Within r2SCAN, Mg3Pd in P63/mmc is found to have a net magnetic moment of 0.00 μB per atom.
In<sub>2</sub>Pb<sub>4</sub>Sn in #166 was studied in r²SCAN+rVV10, where its net magnetic moment equals 0.00 μB per atom.
cubic RbMgF<sub>3</sub> was studied in HSE06, where its net magnetic moment equals 0.00 μB per atom.
Within optB86b-vdW, Na<sub>2</sub>Ba<sub>2</sub>P in #164 is found to have a net magnetic moment of 0.00 μB per atom.
ScZrBi in #139 was studied in PBE, where its net magnetic moment equals 0.00 μB per atom.
UZrN2 in R-3m was studied in HSE06, where its net magnetic moment equals 0.55 μB per atom.
Within PBE, Tm4Nb2O11 in C2/m (remark: 4f moments left out) is found to have a net magnetic moment of 0.00 μB per atom.
Within r2SCAN, ScCuSi in #62 is found to have a net magnetic moment of 0.00 μB per atom.